Calculated properties

* Sc2ZrTaN5 (space group Pbam): r2SCAN cell volume V 416.9 Å³, number of atoms in the cell 36
* TiAgAl2 (space group #156): MACE-MPA-0 (machine-learned potential) cell volume V (4 atoms) 66.81 Å³
* CuNb3O8 (space group #15): HSE06 cell volume V 564.7 Å³, number of formula units Z 4, volume per atom 11.76 Å³
* PbY2ZrO6 (space group #121): SevenNet-l3i5 (machine-learned potential) cell volume V 301.8 Å³, number of formula units Z 2
* KBeAlAs2 (space group #119): r2SCAN+rVV10 cell volume V 216.0 Å³, number of formula units Z 2
* Sb4S2SeTe3 (space group #44): PBEsol cell volume V 549.5 Å³, number of atoms in the cell 20
* ZrCuGaAl (space group #47): LDA cell volume V (Z = 1) 61.48 Å³
* ZrCo2P2 (space group P-3m1): r2SCAN+rVV10 cell volume V (Z = 1) 69.08 Å³
* MgNi5Sn (space group #123): PBEsol cell volume V (Z = 1) 92.38 Å³, volume per atom 13.20 Å³
* Ca2Cd2Te3Se (space group #5): r2SCAN+rVV10 cell volume V 590.1 Å³, number of atoms in the cell 16
* Hf2TiIr9 (space group #164): PBEsol cell volume V (12 atoms) 177.1 Å³, volume per atom 14.75 Å³
* TlCaUBr6 (space group #163): r2SCAN+U cell volume V 696.1 Å³, number of atoms in the cell 18
* thortveitite-type Sc2Ge2O7 (space group C2/m): HSE06 cell volume V 274.0 Å³, number of formula units Z 2
* Be3CdHg3S7 (space group #160): SevenNet-0 (machine-learned potential) cell volume V (hexagonal axes, Z = 3) 891.0 Å³, volume per atom 21.21 Å³
* KAgF3 (space group #62): r2SCAN cell volume V (20 atoms) 316.9 Å³
* Si2B15O13S9 (space group #2): r2SCAN+rVV10 cell volume V (78 atoms) 1029 Å³
* rocksalt ZrN (space group #225): WC cell volume V 95.18 Å³, number of atoms in the cell 8
* CdTlF6 (space group #148): PBEsol cell volume V (hexagonal axes, Z = 3) 405.4 Å³
* Ag3Pd5Ni2 (space group #6): SevenNet-0 (machine-learned potential) cell volume V 152.9 Å³, number of formula units Z 1
* BeTe (space group F-43m): PW91 cell volume V (8 atoms) 182.3 Å³
* Hf2TiS3Se3 (space group R3): r2SCAN+D3(BJ) cell volume V (hexagonal axes) 609.6 Å³, number of formula units Z 3
* MgHgZn2Se4 (space group #8): OFR2 cell volume V 396.0 Å³, number of formula units Z 2
* Sr2Al3 (space group Fdd2): r2SCAN cell volume V 1118 Å³, number of atoms in the cell 40
* Sc2InGaO6 (space group #164): SevenNet-l3i5 (machine-learned potential) cell volume V 126.3 Å³, number of formula units Z 1, volume per atom 12.63 Å³